{"formula": "Br6 K1 Na2 Sb1", "sg": "#146", "xc": "r²SCAN+rVV10", "avg. Bader vol. (K) [Å³]": 21.9, "avg. Bader vol. (Na) [Å³]": 9.6, "avg. Bader vol. (Sb) [Å³]": 21.0, "avg. Bader vol. (Br) [Å³]": 42.4}
{"formula": "Na2 Pd1 Rh2 Se6", "sg": "#12", "xc": "r²SCAN", "avg. Bader vol. (Na) [Å³]": 10.0, "avg. Bader vol. (Pd) [Å³]": 15.7, "avg. Bader vol. (Rh) [Å³]": 15.6, "avg. Bader vol. (Se) [Å³]": 29.5}
{"formula": "Ca4 Mg3", "sg": "#191", "xc": "r²SCAN", "avg. Bader vol. (Ca) [Å³]": 27.5, "avg. Bader vol. (Mg) [Å³]": 41.7}
{"formula": "Mg5 Pd1", "sg": "#65", "xc": "r²SCAN", "avg. Bader vol. (Mg) [Å³]": 10.8, "avg. Bader vol. (Pd) [Å³]": 60.5}
{"formula": "C10H11Cl4GaN2", "sg": "#36", "xc": "r²SCAN+rVV10", "avg. Bader vol. (N) [Å³]": 14.8, "avg. Bader vol. (H) [Å³]": 5.8, "avg. Bader vol. (Ga) [Å³]": 10.7, "avg. Bader vol. (C) [Å³]": 10.7, "avg. Bader vol. (Cl) [Å³]": 34.5}
{"formula": "Hg1 O2 Zn1", "sg": "#33", "xc": "r²SCAN", "avg. Bader vol. (Hg) [Å³]": 23.3, "avg. Bader vol. (Zn) [Å³]": 11.1, "avg. Bader vol. (O) [Å³]": 14.5}
{"formula": "Mo1 Ta1 W6", "sg": "#123", "xc": "r²SCAN", "avg. Bader vol. (Ta) [Å³]": 13.8, "avg. Bader vol. (W) [Å³]": 16.7, "avg. Bader vol. (Mo) [Å³]": 14.8}
{"formula": "Au1 Mg1 O2", "sg": "#2", "xc": "r²SCAN", "avg. Bader vol. (Mg) [Å³]": 5.0, "avg. Bader vol. (Au) [Å³]": 18.7, "avg. Bader vol. (O) [Å³]": 13.0}